D022 niobium trialuminide by r²SCAN → ΔHf -0.5 eV/atom
Cd2GeP4Sn [I-4, no. 82] by r²SCAN → lowest ω_opt(Γ) (< 0 if imaginary) 61.93 cm^-1, average lattice thermal conductivity at 300 K 14.13 W/m-K, lattice contribution to the thermal conductivity normal to the c axis at 300 K 14.17 W/m-K, κL along the c axis at 300 K 14.04 W/m-K, average κL at 300 K (isotopically pure) 14.82 W/m-K
ErNbOsRu [F-43m, no. 216] by r²SCAN (remark: 4f moments left out) → net spin moment 0.0 Bohr magnetons per atom
C12H10Cl2ZnN2O4 [P-1], -3% uniaxial strain along [100] by r2SCAN+D3(BJ) (remark: doubtful: the cell isn't fully relaxed) → electron effective mass 2.25 m0